Simulation summary

With r²SCAN, we obtain for monoclinic NS2V6 (C2/m) a magnetic moment of 0.00 μB/atom.